Simulation summary

formula  symmetry  method  bulk modulus [GPa]
Al8Sb7As  Fmm2  PET-OMAD-S+D3(BJ) (machine-learned potential)  56
ReSeS (rhenium sulfide selenide)  P-1  r²SCAN+rVV10  56